Simulation summary

We ran r2SCAN+D3(BJ) on CO2 [R-3c, #167] and found that its lowest optical phonon at the zone centre (negative if imaginary) is 26.48 cm⁻¹.

We ran r²SCAN on CuBS2 [I-42d] and found that its thermal pressure at 300 K (a) is 3.4 MPa/K, its thermal pressure at 300 K (b) is 3.4 MPa/K and its thermal pressure at 300 K (c) is 2.4 MPa/K.